Simulation summary

With r2SCAN+U, we obtain for Mg₃₀CoFeO₃₂ (space group P4/mmm, #123) a hole effective mass along [001] of 33 m_e. Calculations on ZnSnSbP (space group Cc, #9) with r2SCAN+rVV10 yield a mh* (11° from c) of 0.088 m_e, a mh* (∥ b) of 0.57 m_e and a hole effective mass at 11° from the a* axis of 1.4 m_e. Calculations on Fr2YbBr4 (space group I4/mmm) with r2SCAN+rVV10 yield an effective hole mass parallel to the ab plane of 47 m_e. Calculations on Cs₂BaU₂Se₇ (space group I4/mmm, #139) with r2SCAN+rVV10 yield an effective hole mass parallel to the ab plane of 0.87 m_e and a hole effective mass along [001] of 5.0 m_e. Calculations on InTeBr (space group P21/c) with r2SCAN+rVV10 yield a hole band mass in a direction inclined at 14° to [100] of 0.36 m_e, a hole effective mass at 14° from the normal to the ab plane of 1.9 m_e and a mh* (∥ b) of 2.1 m_e. With r2SCAN, we obtain for Pb₄HgF₁₀ (space group R-3m, #166) an effective hole mass parallel to the ab plane of 4.8 m_e and a hole effective mass along [001] of 37 m_e. Calculations on RbNiScF6 (space group Imma) with r2SCAN+U yield a hole mass along the a-axis of 1.8 m_e. Calculations on LaFeN₃ (space group C2/m, #12) with r2SCAN yield a hole effective mass at 2° from the normal to the ab plane of 0.59 m_e, a hole band mass in a direction inclined at 2° to [100] of 6.0 m_e and a mh* (∥ b) of 19 m_e. Calculations on Rb₃TaS₄ (space group Pnma, #62) with r2SCAN+rVV10 yield a mh* (∥ b) of 2.7 m_e, a hole mass along the a-axis of 2.9 m_e and a hole effective mass along [001] of 7.8 m_e. Calculations on C₉H₈Br₂O₃ (space group P2₁, #4) with r2SCAN+rVV10 yield a mh* (∥ b) of 2.0 m_e, a hole band mass in a direction inclined at 5° to [100] of 7.6 m_e and a hole effective mass at 5° from the normal to the ab plane of 14 m_e. With r2SCAN+rVV10, we obtain for RbKMoS₄ (space group P2₁/m, #11) a mh* (∥ b) of 0.70 m_e, a hole band mass in a direction inclined at 3° to [100] of 1.2 m_e and a hole effective mass at 3° from the normal to the ab plane of 28 m_e. With r2SCAN+rVV10, we obtain for Ba₃BiAs (space group P2₁/c, #14) a mh* (2° from c) of 1.2 m_e, a mh* (∥ b) of 1.6 m_e and a hole effective mass at 2° from the a* axis of 7.5 m_e. With r2SCAN+rVV10, we obtain for CdGaAlSe₄ (space group I-4, #82) an effective hole mass parallel to the ab plane of 1.1 m_e and a hole effective mass along [001] of 0.92 m_e. Calculations on MgMnTeO₆ (space group P-31c, #163) with r2SCAN+U yield an effective hole mass parallel to the ab plane of 5.6 m_e and a hole effective mass along [001] of 2.2 m_e. Calculations on GaMoO₃ (space group C2/c, #15) with r2SCAN+U yield a hole effective mass at 7° from the a* axis of 7.0 m_e, a mh* (∥ b) of 7.5 m_e and a mh* (7° from c) of 14 m_e. Calculations on C₆H₁₁N₃ (space group C2/c, #15) with r2SCAN+rVV10 yield a hole mass mh at 5 degrees from [101] of 7.4 m_e, a mh* (∥ b) of 14 m_e and a mh* (23° from c) of 19 m_e.